According to r2SCAN meta-GGA, CaMgP (I4/mmm) has a unit-cell volume of 254.7 Å³ and a number of formula units Z of 4.
At the HSE03 level, Co2PdAl4 (Imm2) shows a unit cell volume (14 atoms) of 185.1 Å³.
At the DFT (PBE) level, ScCuF4 (R-3m) shows a unit cell volume (hexagonal axes) of 220.3 Å³ and a number of atoms in the cell of 18.
At the GFN1-xTB (tight binding) level, Co2Ni3Si10 (R-3m) shows a unit cell volume (hexagonal axes) of 646.2 Å³ and a number of formula units Z of 3.
According to r²SCAN+rVV10, C10H9ClN4OS (P-1) has a conventional cell volume of 539.8 Å³, a number of formula units Z of 2 and a volume per atom of 10.38 Å³.
According to SevenNet-l3i5 (machine-learned potential), In3Cu5O4 (Pm) (remark: doubtful: it relaxed to a cell whose proportions differ from the given one's by over 8%) has a unit-cell volume of 195.5 Å³ and a number of formula units Z of 1.
At the DFT (PBEsol) level, NbMn (Cmmm) shows a cell volume of 56.12 Å³ and a number of atoms in the cell of 4.
At the DFT-LDA level, face-centered cubic palladium shows a volume of the conventional unit cell of 56.43 Å³ and a number of atoms in the cell of 4.
At the DFT (PBE) level, FeTi2S4 (C2/m) shows a unit-cell volume of 217.0 Å³ and a number of atoms in the cell of 14.
At the GFN1-xTB (tight binding) level, ordered W0.5Mo0.5Se2 (P-6m2) shows a unit-cell volume of 116.1 Å³ and a number of atoms in the cell of 6.
At the DFT (PBEsol) level, AgGa7 (Fm-3m) shows a cell volume of 556.8 Å³ and a number of atoms in the cell of 32.
According to r2SCAN meta-GGA, Ca2PO3N (Pnma) has a unit cell volume (28 atoms) of 345.2 Å³.